Simulation summary

r2SCAN gives Sr2NbN3 (space group Cmc21) a computed E_g of the non-polar reference phase of 1.91 eV.